{"formula": "LiPaNpO6", "sg": "P-31c, trigonal", "xc": "r²SCAN", "magnetization M [Bohr magnetons per atom]": 0.00}
{"formula": "Ni3Ge0.25Sn0.75", "sg": "Pm-3m, cubic", "case": "random solid solution", "xc": "r²SCAN", "mixing energy [meV/atom]": 10.6, "regular-solution interaction parameter [eV per shared site]": 0.226, "D_calc [g/cm^3]": 9.66, "volume in excess of the Vegard's law prediction [%]": 0.2}
{"formula": "Hf4IrAu", "sg": "P4/mmm, tetragonal", "case": "+2% uniaxial strain along [001]", "xc": "LDA", "near-Fermi-level density of states (DOS, window half-width ≈ 0.2 eV) [states/eV per atom]": 0.513, "E_strain [meV/atom]": 2.391, "uniaxial stress (+ tensile, − compressive) [GPa]": 2.108}
{"formula": "CaCuSb2", "sg": "P4/nmm, tetragonal", "xc": "r²SCAN", "electric field gradient (EFG) Vzz at calcium nuclei [×10²¹ V/m²]": 0.16, "EFG asymmetry (Ca)": 0.00, "unsigned quadrupole coupling constant (QCC) of Ca [MHz]": 0.159, "highest ν_NQR(Ca) [MHz]": 0.034, "electric field gradient (EFG) Vzz at copper nuclei [×10²¹ V/m²]": 0.23, "EFG asymmetry (Cu)": 0.00}
{"formula": "Cs3OAt", "sg": "P6_3/mmc, hexagonal", "xc": "r²SCAN+rVV10", "dE_g/dP [meV/GPa]": 214, "theoretical band gap volume deformation potential [eV]": -2.52, "theoretical aV (lowest direct gap) [eV]": -2.52, "inverse volume compressibility [GPa]": 11.8}
{"formula": "Pt2NiGa", "sg": "P4/mmm", "xc": "SCAN+rVV10", "theoretical band-gap energy [eV]": 0.00}
{"formula": "NbIrCoAl", "sg": "F-43m, cubic", "xc": "GGA-PBEsol", "compression modulus [GPa]": 228}
{"formula": "Mg7Sn2Bi2", "sg": "Cmmm, orthorhombic", "xc": "r²SCAN", "compression modulus [GPa]": 35}
{"formula": "K2PdHgH6", "sg": "Fm-3m", "xc": "r²SCAN", "dNN(Pd–H) [Å]": 1.64, "dNN(Hg–H) [Å]": 2.52, "dNN(K–H) [Å]": 2.98}
{"formula": "BaSr2Ga3Sn3H3", "sg": "R3, rhombohedral", "xc": "MACE-MPA-0 (machine-learned potential)", "remark": "without LO-TO splitting", "top zone-centre optical mode [cm-1]": 1110}
{"formula": "Heusler YAg2In", "xc": "r²SCAN", "average Bader charge of Y [e]": 1.65, "average Bader charge of Ag [e]": -0.77, "average Bader charge of In [e]": -0.12}
{"formula": "TiV2O7", "sg": "C2/c", "xc": "r²SCAN", "self-trapped electron level depth [eV]": 0.89, "self-trapping energy EST for electrons [eV]": 0.23}
{"formula": "BaMnPF", "sg": "P4/nmm, tetragonal", "xc": "r²SCAN", "electron occupation of the 2p subshell per fluorine atom": 5.7, "VBM-referenced center of mass of the occupied F 2p partial DOS [eV]": -5.67}
{"formula": "Rh5Zn4Al", "sg": "P4/mmm", "xc": "r²SCAN", "ε1 at 633 nm": -0.70, "ε″(633 nm)": 13}
{"formula": "La4GeTeS2", "sg": "P2/m, monoclinic", "xc": "r²SCAN+rVV10", "ε2^inter(0.5 eV)": 20, "ε2^inter(0.75 eV)": 9.5, "ε2^inter(1 eV)": 6.2, "ε2^inter(1.25 eV)": 6.2, "ε2^inter(1.5 eV)": 7.4, "ε2^inter(2 eV)": 5.8}
{"formula": "HgSc2S4", "sg": "Fd-3m, cubic", "xc": "r²SCAN", "formation energy per atom [eV per atom]": -1.65}